Simulation summary

Compound & Space group & System & Theory & Remark & Surface energy [J/m²] \\
\hline
Pd$_2$BiSe & P$\bar{6}$m2 & (10$\bar{1}$1) surface, another cut & r²SCAN+rVV10 & - & 0.9 \\
PbSnS$_2$ & C2/m & (010) surface, 8.2 Å film & DFT (LDA) & doubtful: it includes the strain energy of another functional's geometry & 0.3 \\
V$_2$PtSi$_2$ & P4/mbm & (100) surface, 12.4 Å film & DFT (PBEsol) & - & 2.5 \\
Lu$_2$NiIn$_2$Sn$_4$ & Cmmm & (151) surface, no spin & DFT (r2SCAN) & - & 0.9 \\
Cu$_2$In$_2$TeS$_3$ & C2 & (11$\bar{1}$) surface & DFT (r2SCAN) & - & 0.4 \\
ZrNbGa & P63/mmc & (11-20) surface & DFT (r2SCAN) & - & 2.0 \\
Ta$_3$B$_4$ & Immm & (015) surface & DFT (r2SCAN) & - & 2.9 \\
NASICON-type BaZr$_4$(PO$_4$)$_6$ & - & (01$\bar{1}$2) surface, P-terminated, with O beneath & DFT (r2SCAN) & - & 1.6 \\